At the r2SCAN+U level, MnTiO3 (R-3c) shows a Ti quadrupolar coupling constant CQ (absolute value) of 2.70 MHz, a highest NQR transition frequency for Ti of 0.577 MHz, a Vzz(O) of -1.38 ×10²¹ V/m², a η of the EFG at O of 0.69, an O quadrupolar coupling constant CQ (absolute value) of 0.853 MHz and a highest NQR transition frequency for O of 0.237 MHz.